DFT results

Calculations on an O substitutional on Br (OBr) in PdY₆Br₁₀ (space group P1̄, #2) (2i site at (0.45, 0.82, 0.09), under the growth conditions most favorable for the defect) with r2SCAN+rVV10 with HSE06 band edges (remark: further charges may be stable) yield a formation energy with Fermi level at valence band top (charge -1) of 1.60 eV. Calculations on interstitial Rb in Rb2ZnH4 (space group Pnma) (in equilibrium with the phases into which the crystal would decompose) with r2SCAN with HSE06 band edges (remark: further charges may be stable) yield a formation energy with Fermi level at valence band top (charge +1) of -1.24 eV. Calculations on an O substitutional on Se (OSe) in ScAgP₂Se₆ (space group P3̄1c, #163) (in the growth limit that most favours this defect) with r2SCAN+rVV10 with HSE06 band edges yield a formation energy with Fermi level at valence band top (charge 0) of 0.74 eV and a formation energy with Fermi level at valence band top (charge -2) of 5.72 eV. Calculations on a N substitutional on Ge (NGe) in La₂GeI₂ (space group R3̄m, #166) (in the growth limit that most favours this defect) with r2SCAN+rVV10 with HSE06 band edges yield a formation energy with Fermi level at valence band top (charge +1) of 0.91 eV and a formation energy with Fermi level at valence band top (charge 0) of 1.60 eV. Calculations on a N substitutional on O (NO) in In₂AuAgO₄ (space group P6̄m2, #187) (2h position, fractional coordinates 1/3, 2/3, 0.34, decomposition products as atomic reservoirs) with r2SCAN with HSE06 band edges (remark: further charges may be stable) yield a formation energy with Fermi level at valence band top (charge -1) of 5.00 eV. With r2SCAN with HSE06 band edges, we obtain for O vacancy in Bi14Mo5O36 (space group C2) (site 4c at 0.12 0.78 0.02, in the growth that favours it most) (remark: further charges may be stable) a formation energy with Fermi level at valence band top (charge +2) of -3.62 eV, a formation energy with Fermi level at valence band top (charge +1) of -1.01 eV and a formation energy with Fermi level at valence band top (charge 0) of 2.14 eV. With r2SCAN with HSE06 band edges, we obtain for Y vacancy in Y2ScInS6 (space group R3) (site 3a at 0 0 0.5, in the growth that favours it most) (remark: further charges may be stable) a formation energy with Fermi level at valence band top (charge +3) of 0.22 eV, a formation energy with Fermi level at valence band top (charge +2) of 0.92 eV, a formation energy with Fermi level at valence band top (charge +1) of 1.52 eV, a formation energy with Fermi level at valence band top (charge 0) of 3.48 eV, a formation energy with Fermi level at valence band top (charge -1) of 4.29 eV and a formation energy with Fermi level at valence band top (charge -3) of 6.52 eV. Calculations on Be vacancy in BeZnSi2As4 (space group I-4) (in the growth that favours it most) with r2SCAN with HSE06 band edges yield a formation energy with Fermi level at valence band top (charge +2) of 2.48 eV, a formation energy with Fermi level at valence band top (charge 0) of 2.09 eV, a formation energy with Fermi level at valence band top (charge -1) of 2.31 eV and a formation energy with Fermi level at valence band top (charge -2) of 2.82 eV. With r2SCAN with HSE06 band edges, we obtain for a N substitutional on O (NO) in Pd₃CaBa₂O₆ (space group Fmmm, #69) (defect at 16m (0, 0.12, 0.19), formation energy minimized over allowed chemical potentials) a formation energy with Fermi level at valence band top (charge 0) of 3.01 eV and a formation energy with Fermi level at valence band top (charge -1) of 4.47 eV. With r2SCAN+rVV10 with HSE06 band edges, we obtain for interstitial Se in Mg2Al2Se5 (space group P-3m1) (in the growth that favours it most) a formation energy with Fermi level at valence band top (charge +2) of 1.23 eV, a formation energy with Fermi level at valence band top (charge +1) of 1.50 eV, a formation energy with Fermi level at valence band top (charge 0) of 2.32 eV, a formation energy with Fermi level at valence band top (charge -1) of 3.25 eV and a formation energy with Fermi level at valence band top (charge -2) of 4.65 eV. Calculations on a Te substitutional on Sb (TeSb) in Al₂SrSb₂O₇ (space group R32, #155) (in the growth limit that most favours this defect) with r2SCAN with HSE06 band edges yield a formation energy with Fermi level at valence band top (charge +1) of -0.55 eV, a formation energy with Fermi level at valence band top (charge 0) of 2.62 eV, a formation energy with Fermi level at valence band top (charge -1) of 6.21 eV, a formation energy with Fermi level at valence band top (charge -2) of 10.16 eV and a formation energy with Fermi level at valence band top (charge -3) of 14.36 eV. With r2SCAN+rVV10 with HSE06 band edges, we obtain for a Ho substitutional on Rb (HoRb) in ordered Cs₀.₄Rb₀.₆Br (space group C2/m, #12) (2a position (0, 0, 0), optimal growth conditions for forming this defect) (remark: further charges may be stable) a formation energy with Fermi level at valence band top (charge +2) of -6.96 eV. Calculations on a Sc-on-Ge antisite (ScGe) in Sc₂GeTe₄ (space group C2/m, #12) (in the growth limit that most favours this defect) with r2SCAN+rVV10 with HSE06 band edges yield a formation energy with Fermi level at valence band top (charge +1) of -0.33 eV and a formation energy with Fermi level at valence band top (charge 0) of 0.47 eV. With r2SCAN+rVV10 with HSE06 band edges, we obtain for interstitial H in BaCaZnP2 (space group Cmc21) (in the growth that favours it most) a formation energy with Fermi level at valence band top (charge +1) of 0.45 eV and a formation energy with Fermi level at valence band top (charge -1) of 2.05 eV. Calculations on Fe on Sc's site in ScAlTeO6 (space group P-31c) (in the growth that favours it most) with r2SCAN with HSE06 band edges yield a formation energy with Fermi level at valence band top (charge +3) of 0.34 eV, a formation energy with Fermi level at valence band top (charge +2) of -0.49 eV, a formation energy with Fermi level at valence band top (charge 0) of 0.74 eV, a formation energy with Fermi level at valence band top (charge -1) of 4.16 eV and a formation energy with Fermi level at valence band top (charge -3) of 13.10 eV. With r2SCAN with HSE06 band edges, we obtain for Zr on Sc's site in CuScHfS4 (space group Imma) (in the growth that favours it most) (remark: further charges may be stable; Its formation energy is below zero at every Fermi level, so either the crystal takes up this defect in bulk, or a competing phase that would limit it isn't listed) a formation energy with Fermi level at valence band top (charge +1) of -1.04 eV and a formation energy with Fermi level at valence band top (charge 0) of -0.15 eV. With r2SCAN with HSE06 band edges, we obtain for Si on S's site in zinc-blende ZnS (space group F-43m) (in the growth that favours it most) a formation energy with Fermi level at valence band top (charge +4) of 0.12 eV, a formation energy with Fermi level at valence band top (charge +3) of 0.69 eV, a formation energy with Fermi level at valence band top (charge +1) of 1.87 eV, a formation energy with Fermi level at valence band top (charge 0) of 2.95 eV, a formation energy with Fermi level at valence band top (charge -1) of 4.71 eV and a formation energy with Fermi level at valence band top (charge -2) of 7.35 eV. Calculations on a Ba self-interstitial (Baᵢ) in HfBa₃F₁₀ (space group Cmcm, #63) (in the growth limit that most favours this defect) with r2SCAN with HSE06 band edges (remark: further charges may be stable) yield a formation energy with Fermi level at valence band top (charge +2) of -7.81 eV and a formation energy with Fermi level at valence band top (charge 0) of 6.29 eV. Calculations on Al on Ge's site in TlAlGeS3 (space group P21/m) (in the growth that favours it most) with r2SCAN with HSE06 band edges (remark: further charges may be stable) yield a formation energy with Fermi level at valence band top (charge +1) of 0.69 eV, a formation energy with Fermi level at valence band top (charge 0) of 1.22 eV and a formation energy with Fermi level at valence band top (charge -1) of 1.70 eV. With r2SCAN with HSE06 band edges, we obtain for a La substitutional on Ca (LaCa) in NaCaSiO₄H (space group P2₁, #4) (in the growth limit that most favours this defect) (remark: further charges may be stable) a formation energy with Fermi level at valence band top (charge +1) of -2.16 eV. With r2SCAN with HSE06 band edges, we obtain for a La vacancy (VLa) in H-LaBO₃ (in the growth limit that most favours this defect) (remark: further charges may be stable) a formation energy with Fermi level at valence band top (charge +3) of 6.15 eV, a formation energy with Fermi level at valence band top (charge +1) of 5.50 eV, a formation energy with Fermi level at valence band top (charge -1) of 7.19 eV, a formation energy with Fermi level at valence band top (charge -2) of 8.15 eV and a formation energy with Fermi level at valence band top (charge -3) of 10.06 eV. Calculations on a F substitutional on S (FS) in Ge₂SiS₄ (space group P2₁/c, #14) (Wyckoff site 4e at 0.25, 0.54, 0.41, growth conditions giving the lowest defect formation energy) with r2SCAN+rVV10 with HSE06 band edges (remark: further charges may be stable) yield a formation energy with Fermi level at valence band top (charge +1) of -0.65 eV, a formation energy with Fermi level at valence band top (charge 0) of 1.35 eV and a formation energy with Fermi level at valence band top (charge -1) of 3.35 eV. Calculations on a Ga-on-Al antisite (GaAl) in ordered Ga₀.₂₅Al₀.₇₅As (space group P4̄3m, #215) (in the growth limit that most favours this defect) with r2SCAN with HSE06 band edges yield a formation energy with Fermi level at valence band top (charge 0) of 0.00 eV. Calculations on interstitial H in Sr2SnS4 (space group Ama2) (in the growth that favours it most) with r2SCAN+rVV10 with HSE06 band edges yield a formation energy with Fermi level at valence band top (charge +1) of -0.54 eV, a formation energy with Fermi level at valence band top (charge 0) of 2.16 eV and a formation energy with Fermi level at valence band top (charge -1) of 4.34 eV.